| Compound | Symmetry | Functional | Volume of the conventional unit cell (hexagonal axes, Z = 3) [Å³] | Volume per atom [Å³] |
|---|---|---|---|---|
| Sc2SiS | R-3m | PBEsol | 220.7 | 18.39 |